First-principles data

At the DFT-r2SCAN level, MoBe [Pm-3m] shows a unit-cell volume (2 atoms) of 23.82 Å³ and a volume per atom of 11.91 Å³. At the HSE12 level, LaSc3S4 [Pm-3m] shows a unit cell volume of 158.5 Å³ and a number of atoms in the cell of 8. At the PET-MAD-S 1.6 (machine-learned potential) level, Hf2Si3CGe4 [R3m] shows a conventional cell volume (hexagonal axes, Z = 3) of 534.8 Å³. At the DFT-PBEsol level, ScPb [Cmcm] shows a cell volume V (8 atoms) of 195.7 Å³. At the DFT-PBEsol level, Ca3RhCu [P21/m] shows a conventional cell volume of 238.0 Å³ and a number of formula units Z of 2. According to DFT-r2SCAN, La12Fe6Sb [Im-3] has a cell volume (Z = 2) of 1100 Å³ and a volume per atom of 28.95 Å³. At the DFT-r2SCAN level, In5Ga3 [Fmmm] shows a unit-cell volume of 744.1 Å³ and a number of atoms in the cell of 32. According to rev-vdW-DF2, IrGaO4 [I41md] has a unit cell volume of 252.5 Å³ and a number of formula units Z of 4. At the WC level, PdAgSn4 [P4/mmm] shows a unit cell volume of 141.6 Å³ and a number of formula units Z of 1. According to DFT-r2SCAN, MgW3N4 [Pm-3m] has a unit-cell volume (8 atoms) of 79.84 Å³ and a volume per atom of 9.980 Å³. According to rVV10, MoIrSe4 [P2/m] has a volume of the conventional unit cell (6 atoms) of 130.5 Å³. According to PBE0, Ba2SmInTe5 [Cmc21] has a unit cell volume of 1343 Å³, a number of atoms in the cell of 36 and a volume per atom of 37.30 Å³. At the MACE-MPA-0 (machine-learned potential) level, stannite Cu2HgGeS4 shows a unit-cell volume (16 atoms) of 328.3 Å³. According to DFT-PBE, SrH2 [Fm-3m] has a cell volume V of 204.8 Å³, a number of atoms in the cell of 12 and a volume per atom of 17.07 Å³. According to DFT-r2SCAN, Rb3VO4 [I-42m] has a volume of the unit cell (Z = 2) of 336.2 Å³. At the DFT-r2SCAN level, Ca3EuP2Br2 [Pm] shows a unit cell volume of 221.7 Å³, a number of formula units Z of 1 and a volume per atom of 27.71 Å³. At the SevenNet-0 (machine-learned potential) level, Li3CuO3 [P42/mnm] shows a unit cell volume (Z = 4) of 279.7 Å³ and a volume per atom of 9.991 Å³. According to r2SCAN+D3(BJ)-ATM, Sr2Sc2O5 [C2/m] has a volume of the conventional unit cell of 250.0 Å³ and a number of formula units Z of 2. According to MACE-MPA-0+D3(BJ) (machine-learned potential), WSeS [C2/m] has a cell volume V (Z = 8) of 463.2 Å³ and a volume per atom of 19.30 Å³. At the r2SCAN+U+rVV10 level, Cs4Ni3PdCl12 [Im-3m] shows a volume of the conventional unit cell of 968.8 Å³ and a number of formula units Z of 2. According to DFT-r2SCAN, PuSb [Fm-3m] has a cell volume V (Z = 4) of 250.2 Å³ and a volume per atom of 31.27 Å³. At the r2SCAN+rVV10 level, Na6CdI8 [Fm-3m] shows a volume of the unit cell (Z = 4) of 2051 Å³ and a volume per atom of 34.18 Å³. According to DFT-PBE, LaCoAs [P63/mmc] has a volume of the unit cell of 247.3 Å³ and a number of formula units Z of 4. According to MACE-MPA-0+D3(BJ) (machine-learned potential), GeBr3 [R-3] has a volume of the unit cell (hexagonal axes, Z = 6) of 874.6 Å³.